DFT results

1. Cd2La3As6 [C2/m]: r2SCAN elastic stiffness constant C44 31.1 GPa, elastic stiffness constant C55 43.1 GPa, elastic stiffness constant C66 45.5 GPa, elastic stiffness constant C15 -3.4 GPa, elastic stiffness constant C25 2.3 GPa, elastic stiffness constant C35 -1.4 GPa
2. ZrV5P3 [P21/m]: r2SCAN V–P nearest-neighbor distance 2.36 angstrom, Zr–P nearest-neighbor distance 2.73 angstrom